Simulation summary

## PdAg3Au8 in P-1
r²SCAN results
mean Bader charge (Pd): 0.04 e
mean Bader charge (Ag): 0.27 e
mean Bader charge (Au): -0.11 e

## triclinic PPdS4 in P-1
r2SCAN+rVV10 results
mean Bader charge (Pd): 0.47 e
mean Bader charge (P): 1.67 e
mean Bader charge (S): -0.53 e

## tetragonal Al2SnZr5 in I4/mcm
r²SCAN results
mean Bader charge (Zr): 0.88 e
mean Bader charge (Al): -1.27 e
mean Bader charge (Sn): -1.86 e

## monoclinic I8Pu2RbSr in P2/m
r2SCAN+U results
mean Bader charge (Rb): 0.83 e
mean Bader charge (Sr): 1.57 e
mean Bader charge (Pu): 1.67 e
mean Bader charge (I): -0.72 e

## tetragonal CuSiZr in I4/mmm
r²SCAN results
mean Bader charge (Zr): 1.43 e
mean Bader charge (Cu): -0.32 e
mean Bader charge (Si): -1.11 e

## monoclinic GeKPrSe4 in P2_1
r2SCAN+rVV10 results
mean Bader charge (K): 0.84 e
mean Bader charge (Pr): 1.91 e
mean Bader charge (Ge): 1.01 e
mean Bader charge (Se): -0.94 e

## monoclinic AuTe4V in P2_1/c
r2SCAN+rVV10 results
mean Bader charge (Au): -0.16 e
mean Bader charge (V): 1.08 e
mean Bader charge (Te): -0.23 e

## trigonal Au4Ca3In2Zn2 in P-3m1
r²SCAN results
mean Bader charge (Ca): 1.43 e
mean Bader charge (Au): -1.27 e
mean Bader charge (Zn): -0.01 e
mean Bader charge (In): 0.41 e